DFT results

r²SCAN run on SrIr4Sn6 (I-42m) finished: bulk modulus = 128 GPa
PBEsol run on MgAc2O4 (I4/mmm) finished: bulk modulus = 141 GPa
r²SCAN run on TiCo4Ge3 (I4/mmm) (remark: doubtful) finished: bulk modulus = 184 GPa
r2SCAN+rVV10 run on Sc3SbTe2 (C2/m) finished: bulk modulus = 69 GPa
PET-OMat-S (machine-learned potential) run on Co5Pd3 (Pmm2, orthorhombic) finished: bulk modulus = 154 GPa
HSE06 run on Zr2TaNbGe2 (P-4m2) finished: bulk modulus = 163 GPa
r2SCAN+rVV10 run on HgNbHS2 (P-6m2, hexagonal) finished: bulk modulus = 47 GPa
r²SCAN run on LiTaIrIn (F-43m, cubic) finished: bulk modulus = 177 GPa